DFT results

At the r²SCAN+U level, MgNiO2 (R-3m) shows a u_rms,∥c(Mg, 298 K) of 0.066 Å, an rms displacement of Mg perpendicular to c at 298 K of 0.063 Å, a u_rms,∥c(Ni, 298 K) of 0.059 Å, an rms displacement of Ni perpendicular to c at 298 K of 0.059 Å, a u_rms,∥c(O, 298 K) of 0.065 Å and an rms displacement of O perpendicular to c at 298 K of 0.064 Å.

According to PET-MAD-S 1.6 (machine-learned potential), NaBi2S3F (P21/m) has a volume per atom of 23.2 A^3/atom.